compound & space group & system & method & result \\
\hline
Hf₃Te₂ & I4/mmm & - & optPBE-vdW & lowest zone-centre optic mode frequency (negative when imaginary) 55.88 cm^-1 \\
CaYPt₂ & P4/mmm & under uniaxial strain of +1.5% in the [001] direction & r²SCAN & lowest zone-centre optic mode frequency (negative when imaginary) 70.17 cm^-1 \\
Pt₂CuLi & Fm3̄m & - & PET-MAD-S 1.6 (machine-learned potential) & lowest zone-centre optic mode frequency (negative when imaginary) 110.8 cm^-1 \\
Al₅P₃Bi₂ & R3m & constrained to the Al₅P₃Sb₂ lattice & r²SCAN & lowest zone-centre optic mode frequency (negative when imaginary) 27.35 cm^-1 \\
Sr₂MnSnO₆ & I4/m & constrained to the Sr₂TiSnO₆ lattice & HSE & lowest zone-centre optic mode frequency (negative when imaginary) -30.71 cm^-1 \\
Ca₂V₂O₇ & P1̄ & - & r²SCAN & lowest zone-centre optic mode frequency (negative when imaginary) 64.95 cm^-1; average ε_∞ 3.774; zero-frequency electronic refractive index (directional average) 1.943 \\
Ni₂AgSn₂ & P3m1 & - & PET-OMat-S (machine-learned potential) & lowest zone-centre optic mode frequency (negative when imaginary) 86.16 cm^-1 \\
NbRu₃Si₄ & R3 & - & HISS & lowest zone-centre optic mode frequency (negative when imaginary) 154.6 cm^-1 \\
ordered Mo₂Si₀.₂₅Ge₀.₇₅ & P422 & - & r²SCAN & lowest zone-centre optic mode frequency (negative when imaginary) 102.2 cm^-1 \\
Ti₃Mo₄ & R3̄m & - & EAM (force field) & lowest zone-centre optic mode frequency (negative when imaginary) 149.9 cm^-1 \\
ordered In₀.₇₅Ga₀.₂₅As & P4̄m2 & under biaxial strain of -0.75% in the (110) plane & PET-OMAD-S (machine-learned potential) & lowest zone-centre optic mode frequency (negative when imaginary) 45.09 cm^-1 \\
CsLuO₂ & P6₃/mmc & constrained to the RbLuO₂ lattice & GGA-PBEsol & lowest zone-centre optic mode frequency (negative when imaginary) 43.85 cm^-1; average ε_∞ 4.518; zero-frequency electronic refractive index (directional average) 2.126; Δn (n_e − n_o) -0.060 \\